Within r2SCAN, BaNbNiAs2 (I-4m2) is found to have a cell volume of 222.4 Å³, a number of formula units Z of 2 and a volume per atom of 22.24 Å³.